First-principles data

- orthorhombic Ba2PtSn3 (space group Fmmm, No. 69): DFT-r2SCAN permittivity at 633 nm (ε1) 2.1, permittivity at 633 nm (ε2) 11